ZrFe4Sb (#216) | r²SCAN | Zr local moment: -0.75 Bohr magnetons | Fe local moment: 2.67 Bohr magnetons